Q: What does DFT-PBEsol give for Ti2NbVO8 (Cm)?
A: The cell volume V (Z = 2) is 292.4 Å³ and the volume per atom is 12.18 Å³.

Task: estimate the optB86b-vdW result for Ba2SnRuO6 (Fm-3m).
Answer: cell volume V 550.1 Å³ and number of formula units Z 4

Task: estimate the DFT-r2SCAN result for Ni₂GeSi (No. 11).
Answer: cell volume V 100.8 Å³ and number of formula units Z 2

Task: estimate the r²SCAN+D3(BJ)-ATM result for PtSnHfSe₆ (No. 8).
Answer: cell volume V (Z = 2) 443.9 Å³ and volume per atom 24.66 Å³

Q: What does DFT-r2SCAN give for AlGaNP (No. 25)?
A: The cell volume V is 60.50 Å³ and the number of atoms in the cell is 4.

Q: What does DFT-PBEsol give for TiSi3C4 (Amm2)?
A: The cell volume V (Z = 2) is 175.6 Å³.

Q: What does DFT-r2SCAN give for SnCdSSe (No. 187)?
A: The cell volume V (8 atoms) is 192.6 Å³.

Task: estimate the DFT-PBEsol result for YCoO3 (R-3c).
Answer: cell volume V (hexagonal axes, Z = 6) 298.6 Å³ and volume per atom 9.953 Å³

Task: estimate the DFT-HSE06 result for Zn₂AsN₃ (No. 36).
Answer: cell volume V 277.9 Å³ and number of formula units Z 4

Task: estimate the DFT-PBEsol result for Sn₂Ti₂Sc₂N (No. 139).
Answer: cell volume V 251.2 Å³, number of formula units Z 2 and volume per atom 17.94 Å³

Task: estimate the HISS result for AlGa₃Ba (No. 107).
Answer: cell volume V (10 atoms) 225.0 Å³ and volume per atom 22.50 Å³

Q: What does DFT-PBEsol give for Sn5Si4Ge (Cm)?
A: The cell volume V is 540.4 Å³ and the number of formula units Z is 2.

Q: What does DFT-r2SCAN give for BaSiTeO6 (P312)?
A: The cell volume V (Z = 1) is 125.6 Å³ and the volume per atom is 13.96 Å³.

Task: estimate the PET-OMat-S (machine-learned potential) result for SnTaV₂ (No. 63).
Answer: cell volume V (16 atoms) 264.4 Å³

Task: estimate the r²SCAN+U result for CuMg30NiO32 (P4/mmm).
Answer: cell volume V (64 atoms) 594.6 Å³

Q: What does DFT (LDA) give for CuPd₂V (No. 123)?
A: The cell volume V (Z = 1) is 51.91 Å³.

Q: What does DFT-r2SCAN give for AuCo₈Hf₃ (No. 156)?
A: The cell volume V is 161.3 Å³ and the number of atoms in the cell is 12.

Q: What does MS2 give for LaVI5O16 (P21/c)?
A: The cell volume V (92 atoms) is 1409 Å³ and the volume per atom is 15.32 Å³.

Task: estimate the DFT (LDA) result for Mg2PtSi (P63/mmc).
Answer: cell volume V (8 atoms) 131.5 Å³ and volume per atom 16.43 Å³

Q: What does r²SCAN+rVV10+SOC give for ordered K₁.₅Na₀.₅ZnSe₂ (No. 8)?
A: The cell volume V is 549.1 Å³ and the number of atoms in the cell is 20.

Task: estimate the r²SCAN+D4 result for Si(NH3)H3I (R3m).
Answer: cell volume V (hexagonal axes) 543.8 Å³ and number of atoms in the cell 27

Q: What does DFT-r2SCAN give for Au₂PtNaO₄ (No. 12)?
A: The cell volume V is 225.6 Å³ and the number of atoms in the cell is 16.

Q: What does DFT-r2SCAN give for Cu₂La₃ (No. 12)?
A: The cell volume V (20 atoms) is 553.2 Å³.

Q: What does DFT-r2SCAN give for FePuSi₂ (No. 11)?
A: The cell volume V is 130.2 Å³ and the number of atoms in the cell is 8.